Simulation summary

According to PBEsol, L12 Ni3Mn has a magnetic moment of 4.54 μB per formula unit.

At the r2SCAN+D3(BJ) level, V3S5Se (P3m1) (remark: another spin order may be lower) shows a total magnetic moment per formula unit of 2.89 μB.